Calculated properties

With DFT (r2SCAN), we obtain for CaPbCdO2ICl (Cm) a cell volume of 326.6 Å³, a number of atoms in the cell of 14 and a volume per atom of 23.33 Å³. With HSE06+D3, we obtain for Sn2PtS6 (tin platinum sulfide) (C2/m) a cell volume (18 atoms) of 395.1 Å³. Calculations on W4S3Se5 (P3m1) with rVV10 yield a cell volume of 243.5 Å³ and a number of formula units Z of 1. With HSE06+D3(BJ), we obtain for C2I4O2Pt2 (C2/c) a cell volume of 1112 Å³ and a number of atoms in the cell of 40. Calculations on VWIrRh5 (Amm2) with hybrid DFT (HSE06) yield a cell volume of 217.3 Å³ and a number of formula units Z of 2. Calculations on Zr3Mo3C4Si2 (P-3m1) with DFT-PBE yield a cell volume of 160.8 Å³, a number of atoms in the cell of 12 and a volume per atom of 13.40 Å³. With HSE12s+SOC, we obtain for PtSi2 (platinum silicide) (Fm-3m) a cell volume (12 atoms) of 188.6 Å³. With rVV10, we obtain for Y2GeCl2 (C2/m) a cell volume of 264.8 Å³, a number of atoms in the cell of 10 and a volume per atom of 26.48 Å³. With DFT-PBE, we obtain for B2 MgAg (Pm-3m) a cell volume (2 atoms) of 37.03 Å³. Calculations on the Sc-Fe-Tl-Sn compound Sc2FeTl4Sn2 (I4/mmm) with DFT (r2SCAN) (remark: doubtful) yield a cell volume of 438.7 Å³ and a number of atoms in the cell of 18. With hybrid DFT (HSE06), we obtain for Sr2Zr7O16 (strontium zirconium oxide) (R-3) a cell volume (hexagonal axes, 75 atoms) of 948.8 Å³ and a volume per atom of 12.65 Å³. Calculations on CoMnFeTaO6 (R3) with DFT (r2SCAN) yield a cell volume (hexagonal axes, Z = 3) of 324.6 Å³. With MACE-MPA-0 (machine-learned potential), we obtain for Sn3SeTe2 (C2/m) a cell volume (24 atoms) of 744.3 Å³. Calculations on AlB3N2P2 (Cm) with DFT-PBEsol yield a cell volume of 160.2 Å³, a number of formula units Z of 2 and a volume per atom of 10.01 Å³. With DFT-PBEsol, we obtain for C15 PuNi2 (Fd-3m) a cell volume (Z = 8) of 339.3 Å³. Calculations on the K-Bi compound KBi2 (Fd-3m) with DFT-PBEsol yield a cell volume of 843.7 Å³, a number of formula units Z of 8 and a volume per atom of 35.15 Å³. With r2SCAN+U, we obtain for La8Mn3Fe4O24 (lanthanum manganese iron oxide) (R-3) a cell volume (hexagonal axes, 117 atoms) of 1426 Å³ and a volume per atom of 12.19 Å³. With r2SCAN+SOC, we obtain for Ca2CuAl7 (P4mm) a cell volume (10 atoms) of 197.9 Å³. Calculations on InGaAl2O6 (indium gallium aluminum oxide) (R-3) with r2SCAN+D3(BJ) yield a cell volume (hexagonal axes, 30 atoms) of 312.3 Å³. Calculations on SrEuZr2O6 (strontium europium zirconium oxide) (Pmn21) with DFT (r2SCAN) yield a cell volume of 276.0 Å³ and a number of formula units Z of 2. Calculations on FeO (P42/mmc) with CHGNet 0.3.0 (machine-learned potential) (remark: not the ground state) yield a cell volume (Z = 2) of 50.88 Å³. Calculations on rorisite (CaFCl) (P4/nmm) with PW91 yield a cell volume of 105.1 Å³ and a number of formula units Z of 2. Calculations on ZrRuO4 (zirconium ruthenium oxide) (P21/c) with DFT (r2SCAN) yield a cell volume of 804.2 Å³ and a number of formula units Z of 12. With DFT (r2SCAN), we obtain for the Y-Os-Al compound Y2Os3Al (R-3m) a cell volume (hexagonal axes) of 975.2 Å³, a number of atoms in the cell of 54 and a volume per atom of 18.06 Å³. With r2SCAN+SOC, we obtain for the Ti-Pb compound Ti5Pb (Cmmm) a cell volume (Z = 2) of 217.8 Å³. With DFT-PBEsol, we obtain for Sr3CaSi8 (strontium calcium silicide) (R32) a cell volume (hexagonal axes) of 812.2 Å³ and a number of formula units Z of 3. With PET-OMat-S (machine-learned potential), we obtain for Ag3AlS4 (silver aluminum sulfide) (Pc) a cell volume of 359.4 Å³ and a number of formula units Z of 2. Calculations on the Sc-Mo compound ScMo5 (C2/m) with WC yield a cell volume of 192.1 Å³, a number of atoms in the cell of 12 and a volume per atom of 16.01 Å³. Calculations on the Mg-Ru-Zn compound Mg5RuZn6 (Cmmm) with DFT (r2SCAN) yield a cell volume (Z = 2) of 388.3 Å³. Calculations on the W-Pt compound WPt2 (Cmcm) with PET-OMat-S (machine-learned potential) yield a cell volume (12 atoms) of 186.1 Å³. With PBE+U, we obtain for Ag5FeGe2O8 (C2) a cell volume (32 atoms) of 486.7 Å³. Calculations on V3SnGe5 (vanadium tin germanide) (C2) with hybrid DFT (HSE06) yield a cell volume of 270.7 Å³, a number of formula units Z of 2 and a volume per atom of 15.04 Å³.